Computed values

formula; space group; case; functional; γ [mJ/(mol K²)]
W4Ru3Ir; #42; -; PBEsol+DMFT; 19.688
NiAu2Sn2; P-6m2; -; PBEsol+DMFT; 4.555
Hf2VS2Se4; #164; uniaxially strained by -0.8% along [0001]; PBEsol+DMFT; 30.213
HfNb2Ga2; #127; -; PBEsol+DMFT; 7.895